Calculated properties

Calculations on BiCa4ITe2 (space group I4/mmm, #139) with r²SCAN+rVV10 shifted to the HSE06 gap yield a static refractive index n(0) of 2.59, a high-frequency relative permittivity of 6.69, a real part of the complex refractive index at 589 nm of 2.99, a double refraction at long wavelengths of 0.017, a birefringence (λ = 589 nm) of 0.017 and a direct absorption edge (α = 1 μm⁻¹) of 1.86 eV.

Calculations on Cs2Cu3F12Sn (space group P2_1/c, #14) with r²SCAN yield a magnitude of the spin contribution to the copper magnetic moment in the presence of SOC of 0.75 μ_B.